With HSE06, we obtain for InAlF6 [R-3] a calculated band gap of 7.7 eV.

Calculations on BaIn2Ga2 [I4/mmm] (at 6 GPa) with PBEsol yield a lowest q = 0 optical phonon frequency ν_opt (minus sign if imaginary) of 51.47 cm-1.

With r2SCAN+rVV10 with HSE06 band edges, we obtain for H_i in orthorhombic SiS2 (in the growth that favours it most) a formation energy at the VBM for charge state +1 of 0.14 eV, a formation energy at the VBM for charge state 0 of 2.78 eV and a formation energy at the VBM for charge state -1 of 4.55 eV.

With r2SCAN + SOC, we obtain for Cu2CoSn3S8 [R-3m] a Cu orbital moment for magnetization along the c axis of 0.004 μB, a Co orbital moment for magnetization along the c axis of 0.038 μB, an orbital contribution to the Cu magnetic moment with spins oriented along the a axis of 0.004 μB and an orbital contribution to the Co magnetic moment with spins oriented along the a axis of 0.032 μB.

Calculations on GeTeS4 [P-1] with r2SCAN+rVV10 yield a magnetic moment of 0.0 μB/atom.

Calculations on Ti2TaNbN4 [P3m1] with SevenNet-l3i5 (machine-learned potential) (remark: without LO-TO splitting) yield a top zone-centre optical mode of 661 cm-1.

With r2SCAN, we obtain for Li6GeO4Br2 [F-43m] a calculated min. direct gap of 4.99 eV.

Calculations on C_O in La2SiO5 [P2_1/c] (site 4e at 0.29 0.07 0.37) with r2SCAN with HSE06 band edges yield a zero-phonon line (ZPL) for electron capture at q = +3 of 3.23 eV, a structural relaxation energy after a defect of charge +3 captures an electron of 1.22 eV, a ⟨ħω⟩ (e⁻ capture, initial q = +3) of 71 meV, a HR factor S, lower limit (e⁻ capture, charge state +3) of 17.1, a classical barrier height E_b for radiationless electron capture at defect charge +3 of 0.83 eV and a photoluminescence peak energy for radiative recombination of a conduction-band electron with the defect in charge state +3 of 2.01 eV.

With r2SCAN, we obtain for Zr3Ni2 [Immm] a Zr 4d contribution to N(E_F) in states per eV per Zr atom of 0.94 and a Ni 3d contribution to N(E_F) in states per eV per Ni atom of 0.36.

With HSE06 + SOC, we obtain for Ag4Bi3InS8 [R-3m] an intrinsic σ/τ along the a axis at room temperature of 0.42 ×10¹⁸ per Ω m s, an intrinsic σ/τ along the a axis at 600 K of 2.1 ×10¹⁸ per Ω m s, an intrinsic σ/τ along the a axis at 900 K of 4.7 ×10¹⁸ per Ω m s, a conductivity-to-relaxation-time ratio (undoped, c direction, 300 K) of 0.33 ×10¹⁸ per Ω m s, a conductivity-to-relaxation-time ratio (undoped, c direction, 600 K) of 1.7 ×10¹⁸ per Ω m s and a conductivity-to-relaxation-time ratio (undoped, c direction, 900 K) of 3.9 ×10¹⁸ per Ω m s.

Calculations on CuCrAsO6 [P4_2nm] with r2SCAN+U shifted to the HSE06 gap yield a static refractive index n(0) of 2.97, a high-frequency dielectric constant of 8.82, a real refractive index (589 nm) of 2.87, a Δn(λ → ∞) of 0.002, a birefringence at a wavelength of 589 nm of 0.063 and a direct absorption edge (α = 1 μm⁻¹) of 1.60 eV.

Calculations on Ba2P7Cl [P2_1/m] with HSE06 yield an E_f of -0.9 eV atom⁻¹.

With r2SCAN+U, we obtain for RbUWO6 [Imma] an electron band mass of 1.00 m₀.

Calculations on Pd7InGa2 [I4/mmm] with r2SCAN yield an E_f of -0.5 eV atom⁻¹.

With HSE06, we obtain for Mn3O5F [Pmn2_1] a max. abs. magnetic moment per Mn atom (within atomic spheres) of 3.18 μB and a max. abs. magnetic moment per O atom (within atomic spheres) of 0.11 μB.

Calculations on glassy Si0.4N0.4O0.2 with r2SCAN+rVV10 (remark: a learned potential made the glass; this method failed its lab check; its conductivities tend to be low) yield an Allen–Feldman thermal conductivity κ_AF at T = 600 K of 1.60 W/m·K.